DFT results

1. MnZnAs2O7 (space group P2_1/c): r²SCAN+U shear modulus of elasticity 41.1 GPa, elastic modulus (E) 110 GPa, Poisson's ratio ν 0.34, crystallographic density D_x 4.71 g cm⁻³, bulk modulus 115 GPa, elastic anisotropy index Aᵁ 0.52
2. Ga6CdGeAs8 (space group F-43m): LDA shear modulus of elasticity 35 GPa, elastic modulus (E) 90 GPa